Calculated properties

Within DFT (r2SCAN), TiO2(B) in C2/m (ε_[001] = +0.5%, uniaxial) is found to have a ΔE vs. the undeformed cell of 0.187 meV/atom and a uniaxial stress (tension positive) of 1.029 GPa.

Ge2Si in Imm2 (-3% uniaxial strain along [001]) was studied in DFT (r2SCAN), where its ΔE vs. the undeformed cell equals 7.168 meV/atom and its uniaxial stress (tension positive) equals -3.364 GPa.

Within SevenNet-0 (machine-learned potential), NbPt in P2/m (+2.25% shear deformation between [001] and [010]) is found to have a ΔE vs. the undeformed cell of 1.300 meV/atom and a shear stress of 1.111 GPa.

wurtzite MgSe in P63mc (under biaxial strain of +0.75% in the (11-20) plane) was studied in r2SCAN+rVV10, where its ΔE vs. the undeformed cell equals 0.662 meV/atom and its average in-plane stress (tensile positive) equals 0.547 GPa.

Within r2SCAN+D3(BJ), InSH in Pm (uniaxially strained by +2% along [001], zero transverse strain) is found to have a ΔE vs. the undeformed cell of 1.503 meV/atom and a uniaxial stress (tension positive) of 1.227 GPa.

Within DFT (r2SCAN), SrGaSiH in P3m1 (-1.2% biaxial strain in the (10-10) plane) is found to have a ΔE vs. the undeformed cell of 2.202 meV/atom and an average in-plane stress (tensile positive) of -1.527 GPa.

Within hybrid DFT (HSE06), MnNi5 in P-62m (under biaxial strain of -2.25% in the (0001) plane) (remark: doubtful) is found to have a ΔE vs. the undeformed cell of 12.75 meV/atom and an average in-plane stress (tensile positive) of -7.803 GPa.

Within DFT (PBEsol), ordered Ge0.25Si0.75 in Pmma (ε_[100] = +1%, uniaxial) is found to have a ΔE vs. the undeformed cell of 0.961 meV/atom and a uniaxial stress (tension positive) of 1.494 GPa.

Si2GeC3 in Cm (-0.8% biaxial strain in the (100) plane) was studied in PET-MAD-S 1.6 (machine-learned potential), where its ΔE vs. the undeformed cell equals 2.318 meV/atom and its average in-plane stress (tensile positive) equals -4.409 GPa.

Within MACE-MPA-0 (machine-learned potential), BaSrSe2O6 in R-3 (ε_[1-100] = +0.5%, uniaxial) is found to have a ΔE vs. the undeformed cell of 0.079 meV/atom and a uniaxial stress (tension positive) of 0.275 GPa.

2H delafossite CuCrO2 (under biaxial strain of +0.75% in the (0001) plane) was studied in rigid-ion Morse (force field), where its ΔE vs. the undeformed cell equals 1.189 meV/atom and its average in-plane stress (tensile positive) equals 2.230 GPa.

Within MACE-MPA-0 (machine-learned potential), MgB2GeN4 in I-42m (ε_[100] = -2.4%, uniaxial) is found to have a ΔE vs. the undeformed cell of 3.264 meV/atom and a uniaxial stress (tension positive) of -4.984 GPa.

Within DFT (PBEsol), 8H-SiC in P63mc (biaxially strained by +1% in the (0001) plane, cell otherwise fixed) is found to have a ΔE vs. the undeformed cell of 3.780 meV/atom and an average in-plane stress (tensile positive) of 5.808 GPa.

InGa5Te3Se3 in Cm (uniaxially strained by +2% along [010], zero transverse strain) was studied in rVV10, where its ΔE vs. the undeformed cell equals 2.481 meV/atom and its uniaxial stress (tension positive) equals 1.323 GPa.

Within DFT (r2SCAN), alpha-PbO2 in Pbcn (ε_[100] = -0.8%, uniaxial) is found to have a ΔE vs. the undeformed cell of 0.245 meV/atom and a uniaxial stress (tension positive) of -0.681 GPa.

Within r2SCAN+D3(BJ), TiSnS4 in P3m1 (biaxially strained by -3% in the (0001) plane, cell otherwise fixed) is found to have a ΔE vs. the undeformed cell of 23.09 meV/atom and an average in-plane stress (tensile positive) of -6.190 GPa.

Within PET-OMat-S (machine-learned potential), Nb2TiSiC4 in P3m1 (+4.5% shear strain between [1-100] and [0001]) is found to have a ΔE vs. the undeformed cell of 4.207 meV/atom and a shear stress of 2.241 GPa.

Al6P5As in C222 (ε_[010] = +0.8%, uniaxial) was studied in DFT (PBEsol), where its ΔE vs. the undeformed cell equals 0.330 meV/atom and its uniaxial stress (tension positive) equals 0.657 GPa.

Within PET-OMAD-S (machine-learned potential), Li4In2Al2Se3S5 in P1 (under biaxial strain of -0.5% in the (100) plane) is found to have a ΔE vs. the undeformed cell of 0.272 meV/atom and an average in-plane stress (tensile positive) of -0.399 GPa.

Within DFT (r2SCAN), Pb2SiGe2 in Cm (ε_[100] = +2%, uniaxial) is found to have a ΔE vs. the undeformed cell of 2.540 meV/atom and a uniaxial stress (tension positive) of 1.476 GPa.

Mg2Si2PSbAs2 in C2 (under biaxial strain of +3% in the (001) plane) was studied in vdW-DF3-opt1, where its ΔE vs. the undeformed cell equals 12.99 meV/atom and its average in-plane stress (tensile positive) equals 2.909 GPa.

MgZrIrIn in F-43m (+1.5% uniaxial strain along [110]) was studied in DFT (r2SCAN), where its ΔE vs. the undeformed cell equals 1.788 meV/atom and its uniaxial stress (tension positive) equals 2.147 GPa.

NiAl2 in C2/m (under biaxial strain of -1.5% in the (100) plane) was studied in PET-MAD-S 1.6 (machine-learned potential), where its ΔE vs. the undeformed cell equals 4.612 meV/atom and its average in-plane stress (tensile positive) equals -3.863 GPa.

Within CHGNet 0.3.0 (machine-learned potential), CoNi3 in P-6m2 (biaxially strained by +1.5% in the (0001) plane, cell otherwise fixed) is found to have a ΔE vs. the undeformed cell of 6.327 meV/atom and an average in-plane stress (tensile positive) of 6.075 GPa.